Computed values

Li2HgTe2 (space group I-42d) / r2SCAN+rVV10 / density: 5.80 g/cc / cohesive energy of the solid: 2.49 eV/atom
RbBiO2 (space group Pbcn) / r2SCAN+rVV10 / density: 6.67 g/cc / energy relative to the most stable decomposition products: 59 meV per atom / cohesive energy of the solid: 3.72 eV/atom
Na2Li2AgCl5 (space group Immm) / r²SCAN / density: 2.89 g/cc / energy relative to the most stable decomposition products: 16 meV per atom / cohesive energy of the solid: 3.25 eV/atom
Hf2TaGe2 (space group P4/mbm) / r²SCAN / density: 12.70 g/cc / energy relative to the most stable decomposition products: -7 meV per atom / cohesive energy of the solid: 6.39 eV/atom / electronic density of states at the Fermi level N(E_F): 0.33 per eV per atom
PbSnNb2S4 (space group P3m1) / r²SCAN / density: 6.10 g/cc / energy relative to the most stable decomposition products: 62 meV per atom / cohesive energy of the solid: 4.82 eV/atom / electronic density of states at the Fermi level N(E_F): 0.50 per eV per atom
InGa2Se4 (space group P-42m) / r2SCAN+rVV10 (remark: elastically unstable) / density: 4.97 g/cc
Co66B10P24 glass (at.%) / r²SCAN (remark: a learned potential made the glass) / density: 7.59 g/cc
KNi3TeO8 (space group R-3) / r2SCAN+U / density: 4.09 g/cc
amorphous Hf50La39Si11 oxynitride with 47% N / r2SCAN+rVV10 (remark: a learned potential made the glass) / density: 7.64 g/cc
KTlIn2Se4 (space group P4/mcc) / r2SCAN+rVV10 / density: 5.86 g/cc / energy relative to the most stable decomposition products: 1 meV per atom / cohesive energy of the solid: 3.30 eV/atom
Ti2Ni3Bi3 (space group P4/m) / r2SCAN+rVV10 / density: 9.88 g/cc / energy relative to the most stable decomposition products: 123 meV per atom / cohesive energy of the solid: 4.21 eV/atom / electronic density of states at the Fermi level N(E_F): 0.43 per eV per atom
C8H12MnN2O4S (space group Pmc21) / r2SCAN+rVV10 / density: 1.85 g/cc
Sc2AgHg (space group Fm-3m) / r²SCAN / density: 8.02 g/cc / energy relative to the most stable decomposition products: 3 meV per atom / cohesive energy of the solid: 3.24 eV/atom / electronic density of states at the Fermi level N(E_F): 0.72 per eV per atom
Sr2N (space group R-3m) / optB86b-vdW / density: 3.64 g/cc / energy relative to the most stable decomposition products: -88 meV per atom / electronic density of states at the Fermi level N(E_F): 0.33 per eV per atom [expt.: density = 3.547 g/cm³ (X-ray)]
Y3SiC (space group Pm-3m) / r²SCAN / density: 4.61 g/cc / energy relative to the most stable decomposition products: 56 meV per atom / cohesive energy of the solid: 5.51 eV/atom / electronic density of states at the Fermi level N(E_F): 0.43 per eV per atom
Ti2HgN (space group P63/mmc) / r²SCAN / density: 9.10 g/cc / energy relative to the most stable decomposition products: -34 meV per atom / cohesive energy of the solid: 4.79 eV/atom / electronic density of states at the Fermi level N(E_F): 0.46 per eV per atom
V3C (space group C2221) / r²SCAN / density: 5.88 g/cc / energy relative to the most stable decomposition products: 74 meV per atom / cohesive energy of the solid: 5.76 eV/atom / electronic density of states at the Fermi level N(E_F): 0.44 per eV per atom
Ti6NiPd5 (space group C2/m) / r²SCAN / density: 8.06 g/cc
LiMnP (space group P4/nmm) / r²SCAN / density: 3.14 g/cc / energy relative to the most stable decomposition products: -40 meV per atom / cohesive energy of the solid: 3.50 eV/atom [expt.: density = 3.05 g/cm³ (LiMnP type, measured density)]
Nb5GaSn2 (space group I4/mcm) / r2SCAN+rVV10 / density: 8.80 g/cc / energy relative to the most stable decomposition products: -22 meV per atom / cohesive energy of the solid: 5.82 eV/atom / electronic density of states at the Fermi level N(E_F): 0.56 per eV per atom
Pt3AgIn6 (space group P-3m1) / PBEsol / density: 11.34 g/cc / energy relative to the most stable decomposition products: 44 meV per atom / electronic density of states at the Fermi level N(E_F): 0.30 per eV per atom
TaV3Al12 (space group P42/mnm) / r²SCAN / density: 4.62 g/cc / energy relative to the most stable decomposition products: 3 meV per atom / cohesive energy of the solid: 4.41 eV/atom / electronic density of states at the Fermi level N(E_F): 0.16 per eV per atom
AgZn2O(BO3) (space group P21/c) / r²SCAN / density: 4.72 g/cc / energy relative to the most stable decomposition products: 78 meV per atom / cohesive energy of the solid: 4.52 eV/atom
Tb4YN3 (space group P63/mmc) / r²SCAN / density: 8.15 g/cc / energy relative to the most stable decomposition products: 23 meV per atom / electronic density of states at the Fermi level N(E_F): 0.22 per eV per atom